YZnPS [R-3m] by HSE06+D3(BJ) -> lowest Γ-point phonon frequency excluding acoustic modes (imaginary reported as negative) 50.37 cm⁻¹
Sr4Pd3Sn [Pmm2] by PET-OMat-S (machine-learned potential) -> lowest Γ-point phonon frequency excluding acoustic modes (imaginary reported as negative) 36.91 cm⁻¹
Ba2CaAlSi2 [Ibam] by DFT-r2SCAN -> 5p orbital population per Ba atom (occupied states) 6.0, centre of gravity of the occupied Ba 5p states with respect to the Fermi energy -14.45 eV, 3p orbital population per Al atom (occupied states) 2.2, centre of gravity of the occupied Al 3p states with respect to the Fermi energy -4.25 eV, 3p orbital population per Si atom (occupied states) 3.9, centre of gravity of the occupied Si 3p states with respect to the Fermi energy -2.16 eV
BaIn2O4 [P2_1/c], point defect K_Ba, site multiplicity 4, Wyckoff letter e, coordinates 0.08 0.24 0.44 by r2SCAN with HSE06 band edges -> no. of unpaired electrons for defect charge +1 0.00, no. of unpaired electrons for defect charge 0 1, no. of unpaired electrons for defect charge -1 0.00
Ca(IO3)2·H2O [P2_1/c] by r2SCAN0 -> formation energy from the elements -1.04 eV per atom [experimental value: formation enthalpy -309.1 kcal/mol for Ca(IO3)2(H2O)1 (298 K)]
ordered NaBr0.25Cl0.75 [Pm-3m] by DFT-PBEsol -> V/N 23.2 Å³ per atom
Li6USe6 [R-3m] by r2SCAN + SOC -> valence-band spin splitting 0.00 meV, valence-band spin-splitting constant 0.00 eV Å, conduction-band spin splitting Δc 0.00 meV, spin-splitting parameter α of the conduction band 0.00 eV Å
La2Rh2Al [Cmce] by DFT-r2SCAN -> real part of the relative permittivity at 633 nm 1.5, dielectric loss factor ε″ at 633 nm wavelength 20
C24H24Cl2CuN8O10 [P-1] by r2SCAN+rVV10 -> local magnetic moment on Cu 0.66 μB
P6/mmm HfB2(10-11) on R-3m B6As(10-11) by r2SCAN+rVV10 (remark: this method failed a lab check: work of separation) -> interface separation energy 2.29 J/m^2
Ca2CoIrO6(001) surface [P2_1/c], terminated by half a layer of Ca2O2 over 2 O, CoIr, 2 O, Ca2O2 and 2 O by r2SCAN+U -> sphere-integrated magnetic moment of the topmost cobalt atoms 2.49 μB, sphere-integrated magnetic moment of the topmost iridium atoms 1.05 μB
Ti2MoC2 [C2/m] by DFT-r2SCAN -> V/N 11.8 Å³ per atom